Simulation summary

## Ce₂FeIr₃ (space group No. 166), neutral vacant Fe site
r²SCAN results
ΔM_tot per vacancy: -3.27 μB

## Pb₆Y₂HfSn₂Te₁₃ (space group No. 2), neutral vacant Pb site
r²SCAN+rVV10 results
ΔM_tot per vacancy: 0.00 μB

## Ba₂Ru₃O₁₀ (space group No. 12), neutral vacant O site
r²SCAN results
ΔM_tot per vacancy: 0.25 μB

## Co₃RhSn₄ (space group No. 189), neutral vacant Sn site
r²SCAN results
ΔM_tot per vacancy: 0.00 μB

## Ba₂MnRuO₆ (space group No. 12), neutral vacant O site
r²SCAN results
ΔM_tot per vacancy: 1.98 μB

## sulvanite Cu3NbTe4 (space group P-43m), neutral Cu vacancy
r²SCAN+rVV10 results
ΔM_tot per vacancy: 0.00 μB

## Ir₂Zn₂Al (space group No. 139), neutral vacant Zn site
r²SCAN results
ΔM_tot per vacancy: 0.00 μB

## Ag₃SiS₄ (space group No. 121), neutral vacant Ag site
r²SCAN+rVV10 results
ΔM_tot per vacancy: 0.00 μB

## Li₁₃MgScZr₆N₁₄ (space group No. 143), neutral vacant N site
r²SCAN results
ΔM_tot per vacancy: 0.00 μB

## Y₃Co₂B₂N₃ (space group No. 139), neutral vacant N site
r²SCAN results
ΔM_tot per vacancy: 0.00 μB

## NaCuTe (space group P4/nmm), neutral Te vacancy
r²SCAN+rVV10 results
ΔM_tot per vacancy: 0.00 μB

## Bi₂SnS₄ (space group No. 166), neutral vacant Bi site
r²SCAN results
ΔM_tot per vacancy: 0.97 μB

## SrSc₂O₄ (space group No. 63), neutral vacant O site
r²SCAN results
ΔM_tot per vacancy: 0.99 μB

## Li₂Mo₃S₄ (space group No. 2), neutral vacant S site
r²SCAN results
ΔM_tot per vacancy: 0.00 μB

## MgSc2Zr4O12 (space group P-1), neutral O vacancy
r²SCAN results
ΔM_tot per vacancy: 0.00 μB

## Mg₂Ge₃O₈ (space group No. 212), neutral vacant Ge site
r²SCAN results
ΔM_tot per vacancy: 2 μB